Computed values

| Crystal | Space group | Case | Method | Density of states within about 0.2 eV of the Fermi energy [states/eV per atom] |
|---|---|---|---|---|
| tetragonal Ta$_{4}$N$_{5}$ (100) surface | I4/m, #87 | film thickness 10.2 Å | r²SCAN | 0.248 |
| tetragonal BaSrNi$_{2}$Si$_{2}$ | P4mm, #99 | - | rev-vdW-DF2 | 0.676 |
| orthorhombic Hf$_{2}$Pd$_{2}$LiAg | Amm2, #38 | - | WC | 0.390 |
| Sc3Sn | P63/mmc | - | r²SCAN | 1.650 |